First-principles data

Formula & Space group & Theory & Result \\
\hline
Na$_6$ZnSn$_2$ & C2/m & r2SCAN & energy above hull 0.0 meV/atom; cohesive energy 1.83 eV/atom; density 2.90 g/cm³; formation energy with spin-orbit coupling -0.228 eV/atom \\
Y$_5$AgTe$_4$ & I4/m & r²SCAN+rVV10 & wavelength (dip in reflectance) 480 nm; reflectance (dip in reflectance) 23 % \\